Simulation summary

r2SCAN predicts that Mg6RhAg2 [P-3m1] has a conventional cell volume (9 atoms) of 165.0 Å³ and a volume per atom of 18.34 Å³.

r2SCAN predicts that Ag2W2O7 [C2/m, no. 12] has a conventional cell volume of 349.6 Å³ and a number of formula units Z of 2.